Within r²SCAN+U, Rb$_2$Cu$_9$CdV$_6$O$_{26}$ [Pm] is found to have a cell volume (Z = 1) of 546.9 Å³.
In$_5$Al$_2$As$_4$P$_3$ [R3m] was studied in DFT-PBEsol, where its unit cell volume (hexagonal axes, 42 atoms) equals 1067 Å³.
Within r²SCANh, CuAlTe$_2$ [I$\bar{4}$2d] is found to have a cell volume V of 437.8 Å³ and a number of atoms in the cell of 16.
Within DFT-PBEsol, Cr$_2$Ga [I4/mmm] is found to have a conventional cell volume of 72.54 Å³, a number of atoms in the cell of 6 and a volume per atom of 12.09 Å³.
Within DFT-PBEsol, Ti$_6$C$_5$S [C2/m] is found to have a unit cell volume of 256.1 Å³ and a number of atoms in the cell of 24.
Within DFT (r2SCAN), HfTi6Sn4 [R-3m] is found to have a volume of the unit cell (hexagonal axes, 33 atoms) of 639.5 Å³.
MgFe$_6$Ge$_6$ [P6/mmm] was studied in DFT (r2SCAN), where its conventional cell volume equals 179.8 Å³ and its number of formula units Z equals 1.
Within optB88-vdW, HfS3 [P21/m] is found to have a unit cell volume (Z = 2) of 165.6 Å³.